Computed values

trigonal Ni2AgGa2 (P-3m1) / PET-OMat-S (machine-learned potential) / isotropic shear modulus μ (Hill approximation) 30.15 GPa / aggregate Young's modulus Y (VRH) 83.29 GPa / C11 158.3 GPa / C12 106.0 GPa / C13 71.97 GPa / C33 242.1 GPa
rhombohedral Nb3Mo3AgAl (R3) / PET-MAD-S 1.6 (machine-learned potential) / isotropic shear modulus μ (Hill approximation) 94.62 GPa / aggregate Young's modulus Y (VRH) 237.8 GPa / C11 286.0 GPa / C12 99.14 GPa / C13 103.6 GPa / C33 279.4 GPa